compound	symmetry	functional	result
AsS$_2$	P$\bar{1}$, triclinic	r²SCAN+rVV10	mean phonon frequency (As) 150 cm-1; mean phonon frequency (S) 234 cm-1
MgTi$_2$O$_2$(PO$_4$)$_2$	P2$_1$/c, monoclinic	r²SCAN	mean phonon frequency (Mg) 325 cm-1; mean phonon frequency (Ti) 344 cm-1; mean phonon frequency (P) 651 cm-1; mean phonon frequency (O) 505 cm-1